We ran PET-MAD-S 1.6 (machine-learned potential) on InAl2As3 [Imm2] and found that its unit cell volume is 295.1 Å³ and its number of atoms in the cell is 12. When Ti4CoIr3Sb4 [P-43m] is calculated with LDA, the unit cell volume is 214.6 Å³, the number of atoms in the cell is 12 and the volume per atom is 17.88 Å³.